Crystal & Space group & experiment & Theory & Remark & Formation energy [eV per atom] \\
\hline
PbPaWO$_6$ & No. 163 & - & DFT-r2SCAN & - & -2.56 \\
TaNb$_3$N & No. 10 & - & DFT-r2SCAN & - & -0.59 \\
Cs2CoSiO4 & Cmc21 & - & r2SCAN+U & - & -2.26 \\
ThUC$_2$ & No. 166 & - & DFT-r2SCAN & - & -0.36 \\
AlSb & No. 8 & AlSb (F-43m): formation enthalpy = -12.034 kcal/mol (298 K) & DFT-HSE06 & doubtful: it includes the strain energy of another functional's geometry & 0.14 \\
V$_2$Fe$_3$Pt$_3$ & No. 47 & - & DFT-r2SCAN & - & -0.42 \\
PrNi$_5$ & No. 191 & formation enthalpy = -160.6 kJ/mol (CaCu5 type) & revPBE & - & -0.25 \\
calcite CaCO$_3$ & No. 167 & formation enthalpy = -2.5017 eV/atom (calcite) & r2SCAN+rVV10 & - & -2.47 \\